First-principles data

Within HSE06 with spin–orbit coupling, holes in InAs3O9 (Cc) is found to have a S (600 K, doping 1e+18 cm⁻³) of 736 uV/K, a S (600 K, doping 1e+19 cm⁻³) of 538 uV/K, a S (600 K, doping 1e+20 cm⁻³) of 340 uV/K and a S (600 K, doping 1e+21 cm⁻³) of 148 uV/K.
Within r²SCAN, Ti2Cu2Al11Ga (P1) (two widely spaced dopants) is found to have a DOS near E_F (about ±0.4 eV) of 0.316 states/eV per atom.
Within r²SCAN, Sc3PdCu2In3 (P-62m) is found to have an EFG tensor eigenvalue V_zz for Sc of -0.30 ×10²¹ V/m², a η of the EFG at Sc of 0.72, a magnitude of e²qQ/h at the Sc site of 1.57 MHz, a highest-frequency Sc NQR line of 0.318 MHz, an EFG tensor eigenvalue V_zz for Pd of 6.33 ×10²¹ V/m² and a η of the EFG at Pd of 0.00.
Within r²SCAN, Sc8PtZn2 (C2/m) is found to have an EFG tensor eigenvalue V_zz for Zn of -4.56 ×10²¹ V/m², a η of the EFG at Zn of 0.30, a magnitude of e²qQ/h at the Zn site of 13.4 MHz and a highest-frequency Zn NQR line of 3.96 MHz.
Within r²SCAN, Mg2CdZnO4 (P-4m2) (uniaxially strained by -0.5% along [001]) is found to have a lowest optical-branch frequency at the BZ center (negative for an imaginary mode) of 79.46 cm-1, a one-third of the trace of the high-frequency dielectric tensor of 3.695 and a n_avg (long-wavelength limit, mean over directions) of 1.922.
Within r²SCAN, PrAgSn (P63mc) is found to have an average atomic basin volume of praseodymium from Bader analysis of 22.4 Å3, an average atomic basin volume of silver from Bader analysis of 24.4 Å3 and an average atomic basin volume of tin from Bader analysis of 30.7 Å3.
Within rev-vdW-DF2+U, a neutral Li interstitial in ScCr2AlO6 (R3) (40-atom cell) is found to have a total spin moment per cell of 23.01 μB and a maximum site-projected spin moment of 2.966 μB.
Cs2NaZrBr6 (Fm-3m) was studied in r2SCAN+rVV10, where its total magnetic moment per atom equals 0.00 μB per atom.
Rb2Ga2O(OH)6 (Aea2) was studied in r²SCAN, where its electron band mass equals 0.46 m0.
Ru interstitial migration in zincblende BN (doubly positive) was studied in HSE, where its 3D migration barrier equals 3.87 eV.
Within r²SCAN, YFe2Ge2 (I4/mmm) is found to have a C11 of 173 GPa, a C12 of 94.0 GPa, a C13 of 72.5 GPa, a C33 of 194 GPa, a C44 of 57.0 GPa and a C66 of 83.4 GPa.
In the lab, unstrained SeO2 (P42/mbc) shows a refractive index of 1.76 (at 589 nm). Within r2SCAN+D3(BJ), SeO2 (P42/mbc) (+6.75% shear strain between [110] and [001]) is found to have a strong-absorption onset (α = 10 μm⁻¹) of 4.406 eV, a reflectivity R(λ = 589 nm) of 13.31 %, an index of refraction at 589 nm of 2.149, an imaginary refractive index (589 nm) of 0.000, an index of refraction at 193 nm of 1.945 and an imaginary refractive index (193 nm) of 1.264.
Sc on Al's site in ScAlO3 perovskite (Pnma) (in the growth that favours it most) was studied in r2SCAN with HSE06 band edges, where its formation energy (charge 0, Fermi level at VBM) equals 1.32 eV, its formation energy (charge -1, Fermi level at VBM) equals 7.22 eV and its formation energy (charge -2, Fermi level at VBM) equals 13.47 eV.
BaGa2Si2O8 (P21/c) was studied in r²SCAN, where its hole eff. mass (13° from c) equals 13 m0, its b-axis hole effective mass equals 22 m0 and its m_h at 13° to the (100) plane normal equals 39 m0.
Bi3SbTe6 (P21/m) was studied in HSE, where its calculated lowest direct bandgap equals 1.00 eV.
Within r2SCAN+rVV10, triclinic IrTe2 (P-1) is found to have a C44 of 32.3 GPa, a C55 of 32.1 GPa, a C66 of 40.4 GPa, a C14 of -18.4 GPa, a C15 of -2.1 GPa and a C16 of -0.2 GPa.